{"compound": "YbYAs", "space_group": "I4/mmm, no. 139", "method": "r²SCAN", "magnetic moment per atom [μB/atom]": 0.20}
{"compound": "Mn3NbO8", "space_group": "Cmmm", "method": "r²SCAN", "magnetic moment per atom [μB/atom]": 0.00}
{"compound": "Cs7Ni2F11", "space_group": "I4/mmm", "method": "r2SCAN+U", "magnetic moment per atom [μB/atom]": 0.00}
{"compound": "MgIr8", "space_group": "I4/mmm, no. 139", "method": "PBEsol", "magnetic moment per atom [μB/atom]": 0.00}
{"compound": "Nb2V2IrAl", "space_group": "Cmcm, no. 63", "method": "r²SCAN", "magnetic moment per atom [μB/atom]": 0.00}
{"compound": "Li2OsO5", "space_group": "Cm, no. 8", "method": "r2SCAN+rVV10", "magnetic moment per atom [μB/atom]": 0.00}
{"compound": "Bi3Se2S2Cl", "space_group": "C2/m, no. 12", "method": "r2SCAN+D4", "magnetic moment per atom [μB/atom]": 0.00}
{"compound": "LiTiMnH6", "space_group": "F-43m, no. 216", "method": "r²SCAN", "magnetic moment per atom [μB/atom]": 0.00}